Calculations on Ge4InRhY4 in C2/m with r2SCAN yield an In 5p electron count per atom (filled states) of 2.1, a band center ε_5p − E_F of occupied In states of -3.23 eV, a Ge 4s electron count per atom (filled states) of 1.3, a band center ε_4s − E_F of occupied Ge states of -9.04 eV, a Ge 4p electron count per atom (filled states) of 2.9 and a band center ε_4p − E_F of occupied Ge states of -3.02 eV.
With r2SCAN, we obtain for Zr5Zn2Bi in I4/mcm a Zr 4d electron count per atom (filled states) of 3.2, a band center ε_4d − E_F of occupied Zr states of -1.51 eV, a Zn 3d electron count per atom (filled states) of 9.9, a band center ε_3d − E_F of occupied Zn states of -7.08 eV, a Bi 6s electron count per atom (filled states) of 1.6 and a band center ε_6s − E_F of occupied Bi states of -11.90 eV.
With r2SCAN, we obtain for La5Pd5Pt2 in C2/m a La 5d electron count per atom (filled states) of 2.0, a band center ε_5d − E_F of occupied La states of -2.54 eV, a La 4f electron count per atom (filled states) of 0.2, a band center ε_4f − E_F of occupied La states of -2.44 eV, a Pd 4d electron count per atom (filled states) of 9.3 and a band center ε_4d − E_F of occupied Pd states of -3.15 eV.
Calculations on GeS3Tl2 in P-1 with r²SCAN+rVV10 yield a Tl 6s electron count per atom (filled states) of 1.9, a mean energy of the filled thallium 6s states measured from the valence band edge of -4.10 eV, a Tl 6p electron count per atom (filled states) of 0.9, a Ge 4s electron count per atom (filled states) of 1.2, a mean energy of the filled germanium 4s states measured from the valence band edge of -10.06 eV and a Ge 4p electron count per atom (filled states) of 2.2.
Calculations on BiK3S3 in P2_13 with r²SCAN+rVV10 yield a K 3p electron count per atom (filled states) of 6.0, a mean energy of the filled potassium 3p states measured from the valence band edge of -12.69 eV, a Bi 6s electron count per atom (filled states) of 1.8, a mean energy of the filled bismuth 6s states measured from the valence band edge of -9.81 eV, a Bi 6p electron count per atom (filled states) of 2.5 and a S 3p electron count per atom (filled states) of 5.0.
Calculations on Bi4Hf3Ni4 in I-42m with r2SCAN yield a Bi 6p electron count per atom (filled states) of 3.6 and a mean energy of the filled bismuth 6p states measured from the valence band edge of -3.13 eV.
Calculations on Sc6Rh2Pd in Fmmm with r2SCAN yield a Sc 3d electron count per atom (filled states) of 1.8, a band center ε_3d − E_F of occupied Sc states of -1.62 eV, a Rh 4d electron count per atom (filled states) of 8.5, a band center ε_4d − E_F of occupied Rh states of -2.74 eV, a Pd 4d electron count per atom (filled states) of 9.3 and a band center ε_4d − E_F of occupied Pd states of -3.77 eV.
Calculations on La4BBr5 in C2/m with r²SCAN+rVV10 yield a La 5d electron count per atom (filled states) of 1.9, a band center ε_5d − E_F of occupied La states of -2.58 eV, a La 4f electron count per atom (filled states) of 0.1, a band center ε_4f − E_F of occupied La states of -2.62 eV, a B 2p electron count per atom (filled states) of 2.4 and a band center ε_2p − E_F of occupied B states of -0.97 eV.
Calculations on Br6NpPd in C2/m with r²SCAN+rVV10 yield a Pd 4d electron count per atom (filled states) of 8.9, a mean energy of the filled palladium 4d states measured from the valence band edge of -1.87 eV, a Np 6d electron count per atom (filled states) of 2.2, a Np 5f electron count per atom (filled states) of 3.9, a mean energy of the filled neptunium 5f states measured from the valence band edge of -0.74 eV and a Br 4p electron count per atom (filled states) of 5.2.
With r2SCAN, we obtain for CoGa3La in I4mm a Ga 4s electron count per atom (filled states) of 1.1, a band center ε_4s − E_F of occupied Ga states of -6.25 eV, a Ga 4p electron count per atom (filled states) of 2.1 and a band center ε_4p − E_F of occupied Ga states of -3.03 eV.
With r2SCAN, we obtain for Ir4Si5 in P2_1/m an Ir 5d electron count per atom (filled states) of 8.1, a band center ε_5d − E_F of occupied Ir states of -3.78 eV, a Si 3p electron count per atom (filled states) of 2.7 and a band center ε_3p − E_F of occupied Si states of -4.98 eV.
Calculations on Al4CaNi in Pmma with r2SCAN yield a Ni 3d electron count per atom (filled states) of 8.9, a band center ε_3d − E_F of occupied Ni states of -3.05 eV, an Al 3p electron count per atom (filled states) of 2.4 and a band center ε_3p − E_F of occupied Al states of -3.79 eV.
Calculations on CuGe2O7Sr2 in P-42_1m with r2SCAN yield an O 2p electron count per atom (filled states) of 5.1 and a mean energy of the filled oxygen 2p states measured from the valence band edge of -3.24 eV.
With r2SCAN, we obtain for Ce2Zn17 in P6_3/mmc a Ce 5d electron count per atom (filled states) of 3.4, a band center ε_5d − E_F of occupied Ce states of -2.10 eV, a Ce 4f electron count per atom (filled states) of 1.1, a band center ε_4f − E_F of occupied Ce states of -0.29 eV, a Zn 3d electron count per atom (filled states) of 10 and a band center ε_3d − E_F of occupied Zn states of -7.66 eV.
Calculations on O6SrTa2 in P4/mmm with r2SCAN yield a Ta 5d electron count per atom (filled states) of 2.3, a mean energy of the filled tantalum 5d states measured from the valence band edge of -3.93 eV, an O 2p electron count per atom (filled states) of 5.0 and a mean energy of the filled oxygen 2p states measured from the valence band edge of -2.46 eV.
Calculations on CoNi2InC in P4/mmm with r2SCAN yield a Co 3d electron count per atom (filled states) of 7.8, a band center ε_3d − E_F of occupied Co states of -2.38 eV, a Ni 3d electron count per atom (filled states) of 8.8, a band center ε_3d − E_F of occupied Ni states of -2.31 eV, an In 5s electron count per atom (filled states) of 1.2 and a band center ε_5s − E_F of occupied In states of -7.17 eV.
With r2SCAN, we obtain for PdS8V4 in P6_3/mmc a Pd 4d electron count per atom (filled states) of 8.8, a band center ε_4d − E_F of occupied Pd states of -3.52 eV, a V 3d electron count per atom (filled states) of 3.9, a band center ε_3d − E_F of occupied V states of -2.48 eV, a S 3p electron count per atom (filled states) of 4.4 and a band center ε_3p − E_F of occupied S states of -3.87 eV.
With r2SCAN, we obtain for Rb2AgInF6 in Fm-3m a Rb 4p electron count per atom (filled states) of 6.0, a mean energy of the filled rubidium 4p states measured from the valence band edge of -9.85 eV, an Ag 4d electron count per atom (filled states) of 9.9, a mean energy of the filled silver 4d states measured from the valence band edge of -0.87 eV, an In 5s electron count per atom (filled states) of 0.4 and a mean energy of the filled indium 5s states measured from the valence band edge of -6.65 eV.
Calculations on MnPt15In4 in P4/mmm with r2SCAN yield an In 5p electron count per atom (filled states) of 2.1 and a band center ε_5p − E_F of occupied In states of -4.75 eV.
Calculations on Bi3GaZr5 in P6_3/mcm with r2SCAN yield a Bi 6s electron count per atom (filled states) of 1.6, a band center ε_6s − E_F of occupied Bi states of -11.98 eV, a Bi 6p electron count per atom (filled states) of 3.5 and a band center ε_6p − E_F of occupied Bi states of -3.79 eV.
Calculations on I4K2MoO14 in C2/c with r2SCAN yield a K 3p electron count per atom (filled states) of 6.0, a mean energy of the filled potassium 3p states measured from the valence band edge of -10.78 eV, a Mo 4d electron count per atom (filled states) of 3.4, a mean energy of the filled molybdenum 4d states measured from the valence band edge of -3.89 eV, an I 5p electron count per atom (filled states) of 2.2 and a mean energy of the filled iodine 5p states measured from the valence band edge of -4.82 eV.
With r2SCAN, we obtain for BaMgPt in Pnma a Ba 5p electron count per atom (filled states) of 6.0, a band center ε_5p − E_F of occupied Ba states of -13.82 eV, a Pt 5d electron count per atom (filled states) of 9.5 and a band center ε_5d − E_F of occupied Pt states of -2.92 eV.
Calculations on CaIrSn in Pnma with r2SCAN yield an Ir 5d electron count per atom (filled states) of 8.4, a band center ε_5d − E_F of occupied Ir states of -2.23 eV, a Sn 5s electron count per atom (filled states) of 1.5, a band center ε_5s − E_F of occupied Sn states of -7.86 eV, a Sn 5p electron count per atom (filled states) of 3.0 and a band center ε_5p − E_F of occupied Sn states of -3.20 eV.
Calculations on C2GeNTa4 in P-6m2 with r2SCAN yield a Ta 5d electron count per atom (filled states) of 3.5, a band center ε_5d − E_F of occupied Ta states of -4.09 eV, a Ge 4s electron count per atom (filled states) of 1.4, a band center ε_4s − E_F of occupied Ge states of -9.45 eV, a Ge 4p electron count per atom (filled states) of 2.8 and a band center ε_4p − E_F of occupied Ge states of -3.75 eV.